First-principles data

Task: estimate the r²SCAN result for rhombohedral Hf2ScSr2ON4 in R3m.
Answer: magnetic moment per formula unit 0.00 μB

Q: What does vdW-DF3-opt2 give for rhombohedral Ge2Te3 in R-3m?
A: The magnetic moment per formula unit is 0.00 μB.

Task: estimate the r²SCAN result for monoclinic Ni10AuAg in C2/m (remark: another spin order may be lower).
Answer: magnetic moment per formula unit 7.16 μB

Q: What does r²SCAN give for CaBeGe in I41md?
A: The magnetic moment per formula unit is 0.00 μB.

Task: estimate the revPBE result for orthorhombic NiCo2VSi2 in Pmc21 (remark: another spin order may be lower).
Answer: magnetic moment per formula unit 1.89 μB

Q: What does r²SCAN give for orthorhombic SnPtCa in Pnma?
A: The magnetic moment per formula unit is 0.00 μB.

Task: estimate the r²SCAN result for hexagonal AgMg5 in P63/mmc.
Answer: magnetic moment per formula unit 0.00 μB

Task: estimate the r2SCAN+rVV10 result for BiSi2O4 in C2 (remark: the magnetic order is undecided).
Answer: magnetic moment per formula unit 0.25 μB

Q: What does r²SCAN give for tetragonal Cu3Mn5 in P4/mmm (remark: the magnetic order is undecided)?
A: The magnetic moment per formula unit is 3.88 μB.

Q: What does vdW-DF-cx give for monoclinic Pb3TeO6 in C2/m?
A: The magnetic moment per formula unit is 0.00 μB.

Task: estimate the r²SCAN result for Nb2VMn5B2 in P4/mbm.
Answer: magnetic moment per formula unit 5.99 μB

Q: What does LDA give for orthorhombic Ni3Pd2RuFe2 in Pmm2 (remark: another spin order may be lower)?
A: The magnetic moment per formula unit is 8.44 μB.